{"compound": "tantalum arsenide (101) on vanadium pentoxide (001)", "method": "r²SCAN+rVV10", "remark": "this method failed a lab check: work of separation", "work of separation [J/m²]": 2.53}
{"compound": "NaGaTe2", "space_group": "I4/mcm", "method": "HSE06 hybrid DFT", "net spin moment [μB per atom]": 0.00}
{"compound": "CsV3O6(SeO3)2", "space_group": "P6_3", "method": "r2SCAN meta-GGA", "ratio of bulk to shear moduli (K/G)": 1.71, "speed of sound (longitudinal) [km s⁻¹]": 4.17, "shear wave velocity [km s⁻¹]": 2.39, "vm [km s⁻¹]": 2.65, "Debye temperature (ΘD) [K]": 325, "minimum lattice thermal conductivity κ_min [W/mK]": 0.84}
{"compound": "CeIn2", "space_group": "Imma", "method": "r2SCAN meta-GGA", "unscreened free-electron (Drude) plasma energy [eV]": 2.67, "lowest bare plasma energy over all polarisations [eV]": 2.50, "energy of the lowest-lying plasmon [eV]": 11.85, "solar energy absorption of an opaque layer [%]": 45, "visible light transmission (VLT) through a 10 nm film [%]": 21, "energy width ΔE of the hyperbolic window [eV]": 0.00}
{"compound": "zircon-type hafnium silicate", "system": "complex formed by a vacant O site and a vacant Si site (Va_O–Va_Si)", "method": "HSE06 hybrid DFT", "remark": "the host may rearrange around v_O–v_Si(-4); v_O–v_Si(-4) may not be converged; v_O–v_Si can rearrange into a lower defect", "defect magnetic moment μ in the q = -4 state [μB]": 0}
{"compound": "Cs2TaCl6", "space_group": "Fm-3m", "method": "r2SCAN meta-GGA", "theoretical density [g/cm3]": 3.87, "decomposition energy (negative if stable) [meV/atom]": -35, "energy of cohesion [eV atom⁻¹]": 3.88}
{"compound": "rutile zinc fluoride", "space_group": "P4_2/mnm", "method": "AM05", "remark": "without LO-TO splitting", "ω_max(Γ) [cm-1]": 495, "expt.": "highest zone-centre phonon 522 cm⁻¹ (rutile, B2g Raman)"}
{"compound": "ZnGaAlSe4", "space_group": "I-4", "method": "r2SCAN meta-GGA", "largest component of the Pockels tensor [pm/V]": 3.17, "largest product of the cubed refractive index and the Pockels coefficient [pm/V]": 48.3, "maximum electro-optic figure of merit n³r/ε (ε along the field) [pm/V]": 5.39}
{"compound": "Y2ScInS6", "space_group": "R3", "system": "Sn substituting for In (Sn_In)", "method": "HSE06 hybrid DFT", "remark": "further charges may be stable", "(-/+) defect level above the top of the valence band [eV]": 1.74, "(-/+) defect level below the bottom of the conduction band [eV]": 0.90}
{"compound": "CaThGe3O9", "space_group": "R-3", "method": "r2SCAN meta-GGA", "net spin moment [μB per atom]": 0.00}
{"compound": "Ag2Si2O5", "space_group": "Pbcn", "method": "r2SCAN meta-GGA", "calculated energy gap [eV]": 1.68}
{"compound": "Mg2NF (001) on gallium arsenide (100), coincidence cell 2", "method": "r²SCAN+rVV10", "work of separation [J/m²]": 1.23, "shortest interatomic distance across the interface [Å]": 1.98, "interfacial dipole [eV]": -2.46}
{"compound": "Ba2Ta2TeO10", "space_group": "Pbca", "method": "r2SCAN meta-GGA", "average volume per atom [Å^3/atom]": 15.1}
{"compound": "413 MAX phase Ti4AlN3", "system": "Br substituting for N (Br_N) (site 2 of 2), 4.17% Br doping", "method": "r2SCAN meta-GGA", "lattice parameter a [Å]": 3.005, "lattice constant c [Å]": 23.58, "average distance from the dopant site to its 6 nearest neighbors [Å]": 2.407, "relative variation of the volume per atom [%]": 2.430}
{"compound": "cubic boron arsenide", "space_group": "F-43m", "system": "negative charge carriers (e⁻)", "method": "r²SCAN + SOC", "thermopower at 900 K for a doping level of 1e+18 cm⁻³ [μV K⁻¹]": -663, "thermopower at 900 K for a doping level of 1e+19 cm⁻³ [μV K⁻¹]": -466, "thermopower at 900 K for a doping level of 1e+20 cm⁻³ [μV K⁻¹]": -272, "thermopower at 900 K for a doping level of 1e+21 cm⁻³ [μV K⁻¹]": -114}
{"compound": "LiCdSb", "space_group": "P6_3mc", "method": "DFT (PBEsol)", "remark": "without LO-TO splitting", "ω_max(Γ) [cm-1]": 221}
{"compound": "cubic Laves phase uranium dialuminide(110) surface", "system": "top layer UAl, then Al", "method": "r2SCAN meta-GGA", "work function [eV]": 3.51}
{"compound": "Nb2VCr", "space_group": "P4/mmm", "method": "vdW-DF3-opt1", "density of electronic states g(E) within roughly 0.2 eV on either side of the Fermi level [states/eV per atom]": 1.373, "average vF [10⁵ m/s]": 4.053}
{"compound": "BaAu2ZnAl", "space_group": "I-4m2", "method": "r2SCAN meta-GGA", "calculated energy gap [eV]": 0.00}
{"compound": "Cs5AsP4S12", "space_group": "P4_2/m", "method": "r²SCAN+rVV10", "B0 [GPa]": 14}
{"compound": "CuGa2AsS2", "space_group": "I-4m2", "system": "+1% uniaxial strain along [100]", "method": "HSE06 hybrid DFT", "lowest Γ-point phonon frequency excluding acoustic modes (imaginary reported as negative) [cm-1]": 74.18}
{"compound": "rhodium (001) coating on zircon-type zirconium silicate (100)", "method": "r²SCAN+rVV10", "interfacial spacing d [Å]": 1.90}
{"compound": "In2MnZr2Se6(110) surface", "space_group": "C2/m", "system": "slab thickness = 10.9 Å", "method": "HSE06 hybrid DFT", "VBM depth below vacuum [eV]": 5.30}
{"compound": "paracostibite cobalt antimony sulfide", "method": "r²SCAN + SOC", "remark": "The undoped crystal's own electrons and holes change the coefficient by 10 μV/K or more up to 10¹⁹ per cm³ at 600 K and up to 10²⁰ at 900 K, and the second set's often at heavier doping and lower temperature too. Those values, of which some even have their sign reversed, hang on the gap, and on giving electrons and holes the same relaxation time. r2SCAN usually makes a gap too narrow. HSE06 gives these bands a gap of 1.32 eV", "Sc (undoped, 300 K) [μV K⁻¹]": 736, "Sc (undoped, 600 K) [μV K⁻¹]": 220, "Sc (undoped, 900 K) [μV K⁻¹]": 57}
{"compound": "ZrTi2Ga", "space_group": "P2/m", "method": "r2SCAN meta-GGA", "ρ × λ (worst axis) [×10⁻¹⁶ Ω m²]": 36.5}
{"compound": "Ti2FePdBi2", "space_group": "I-42d", "method": "r2SCAN meta-GGA", "band gap pressure coefficient [meV/GPa]": 20.3, "calculated dE_g/d ln V [eV]": -1.86, "calculated derivative of the smallest direct gap with respect to ln V [eV]": -2.92, "logarithmic derivative of the magnetic moment with respect to volume": 3.91, "hydrostatic bulk modulus [GPa]": 91.7}
{"compound": "P4/nmm SnO(001) on Fm-3m BaO(100), fit 2", "method": "r²SCAN+rVV10", "work of separation [J/m²]": 0.271, "shortest interatomic distance across the interface [Å]": 3.72, "interfacial dipole [eV]": 0.503}
{"compound": "Ti3MnCu2Al3", "space_group": "P-62m", "method": "r2SCAN meta-GGA", "mean Bader charge on titanium atoms [e]": 1.11, "mean Bader charge on manganese atoms [e]": -1.88, "mean Bader charge on copper atoms [e]": -1.45, "mean Bader charge on aluminum atoms [e]": 0.49}
{"compound": "Li2MgF4", "space_group": "P4122", "system": "(110) surface", "method": "r²SCAN+rVV10", "surface energy [J/m²]": 0.74}
{"compound": "AgIn4", "space_group": "C2/m", "method": "r2SCAN meta-GGA", "average volume per atom [Å^3/atom]": 23.9}
{"compound": "La2CoSn2", "space_group": "C2/m", "method": "r2SCAN meta-GGA", "main component Vzz of the EFG tensor at Co [×10²¹ V/m²]": 3.46, "quadrupole asymmetry parameter for cobalt": 0.43, "magnitude of e²qQ/h at the Co site [MHz]": 35.1, "maximum cobalt nuclear quadrupole resonance (NQR) frequency [MHz]": 7.39}
{"compound": "Zn16Ge15BiSb31Te", "space_group": "P1", "method": "HSEsol", "calculated energy gap [eV]": 0.63}